First-principles data

With r2SCAN+rVV10, we obtain for a tetragonal NbO2(100)/SiC(110) [F-43m] stack a work of separation of 2.55 J/m2, a minimum interfacial distance of 1.68 Å and an interface dipole barrier of -1.28 eV. With r2SCAN+rVV10, we obtain for Fm-3m CaF2(110) on F-43m InAs(110) a work of separation of 0.325 J/m2, a minimum interfacial distance of 2.18 Å and an interface dipole barrier of -1.15 eV.